DFT results

tetragonal Ir3Mn in P4/mmm, +0.75% (110) biaxial strain; PBEsol+DMFT (remark: not the ground state); electronic specific heat coefficient Cel/T 25.896 mJ/(mol K²)
orthorhombic Cu2Sr2O5 in Pbam, -3% strain applied along the [001] axis; PBEsol+DMFT; electronic specific heat coefficient Cel/T 1.269 mJ/(mol K²)
Ti3Sn in Pm-3n; PBEsol+DMFT; electronic specific heat coefficient Cel/T 20.080 mJ/(mol K²)
rhombohedral Co6Ru in R-3; PBEsol+DMFT; electronic specific heat coefficient Cel/T 74.27 mJ/(mol K²)